crystal	functional	remark	result
silver(001)/lanthanum aluminate (10−10) (rhombohedral perovskite structure)	r²SCAN+rVV10	-	spacing 1.88 Å
Ru(0001) on ZnO(10−10) (wurtzite structure)	r²SCAN+rVV10	-	spacing 2.04 Å
monolayer antimonene on TaN(100)	r²SCAN+rVV10	the sheet didn't stay whole	spacing 2.77 Å; work function of the contact 3.14 eV; change of vacuum level on adding the sheet 0.871 eV